Computed values

Task: estimate the DFT (r2SCAN) result for Ba$_2$PdCu$_3$Ge$_4$ (P$\bar{4}$m2, tetragonal).
Answer: resistivity × MFP, worst axis 49.3 ×10⁻¹⁶ Ω m²

Task: estimate the DFT (r2SCAN) result for Ag14AuGa (Amm2).
Answer: resistivity × MFP, worst axis 12.7 ×10⁻¹⁶ Ω m²

Task: estimate the DFT (r2SCAN) result for BaLaIn$_2$ (P4/mmm, tetragonal).
Answer: resistivity × MFP, worst axis 38.0 ×10⁻¹⁶ Ω m²

Q: What does DFT (r2SCAN) give for Ga$_2$Hf$_5$N$_3$ (R$\bar{3}$m, rhombohedral)?
A: The resistivity × MFP, worst axis is 26.4 ×10⁻¹⁶ Ω m².

Task: estimate the DFT (r2SCAN) result for Y5ZnGa2 (I4/mcm).
Answer: resistivity × MFP, worst axis 61.6 ×10⁻¹⁶ Ω m²

Task: estimate the DFT (r2SCAN) result for Sr$_2$RhCu$_3$Sb$_4$ (P$\bar{4}$m2, tetragonal).
Answer: resistivity × MFP, worst axis 50.8 ×10⁻¹⁶ Ω m²

Task: estimate the DFT (r2SCAN) result for Ag$_2$Zn (I4/mmm, tetragonal).
Answer: resistivity × MFP, worst axis 9.26 ×10⁻¹⁶ Ω m²

Task: estimate the r²SCAN+rVV10 result for Y6AlBi2 (P-62m).
Answer: resistivity × MFP, worst axis 64.4 ×10⁻¹⁶ Ω m² and degree of spin polarization of the current -5 %

Q: What does DFT (r2SCAN) give for Mn$_2$ZnAl (P4/mmm, tetragonal)?
A: The resistivity × MFP, worst axis is 31.0 ×10⁻¹⁶ Ω m².

Q: What does DFT (r2SCAN) give for Sr$_3$PdZn$_3$ (C2/m, monoclinic)?
A: The resistivity × MFP, worst axis is 41.7 ×10⁻¹⁶ Ω m².

Q: What does DFT (r2SCAN) give for V$_3$CP (Pnma, orthorhombic)?
A: The resistivity × MFP, worst axis is 18.9 ×10⁻¹⁶ Ω m².

Task: estimate the DFT (r2SCAN) result for Sr4IrAu (P4/mmm).
Answer: resistivity × MFP, worst axis 107 ×10⁻¹⁶ Ω m²